DFT results

[r²SCAN+rVV10] Bi3Ba4KO (I4/mcm): one-dimensional rms displacement of K atoms at 298 K = 0.175 Å, one-dimensional rms displacement of Ba atoms at 298 K = 0.117 Å, one-dimensional rms displacement of Bi atoms at 298 K = 0.118 Å, one-dimensional rms displacement of O atoms at 298 K = 0.122 Å
[DFT (r2SCAN)] AlB2-type manganese diboride: percentage lattice strain Δa/a at 1% volume dilatation = 0.24, percentage change in lattice constant c for a volume change of 1% = 0.52
[PBEsol+DMFT] WMoO3 (R3c): maximum long-time d-shell magnetic moment in the paramagnetic phase = 0.023 Bohr magnetons, max. instantaneous d moment = 1.589 Bohr magnetons, mass enhancement m*/m = 1.065
[DFT (r2SCAN)] CuPtMg4 (I422): cell volume per atom = 18.1 A^3/atom
[PET-MAD-S 1.6 (machine-learned potential)] LaGa6Si (P4/mmm): bulk modulus B0 = 73 GPa
[DFT (r2SCAN)] ZnAuAgZr (F-43m): DOS at the Fermi level (SOC included) = 0.35 per eV per atom
[DFT (r2SCAN)] amorphous Hf60Mg23Ti12Si5 oxide (remark: a learned potential made the glass): DC dielectric constant = 18.968
[DFT (r2SCAN)] La2Pt5Zn5 (Pmmm): reflectivity for light of wavelength 450 nm = 45 %, reflectivity for light of wavelength 550 nm = 57 %, reflectivity for light of wavelength 633 nm = 62 %, reflectivity for light of wavelength 650 nm = 63 %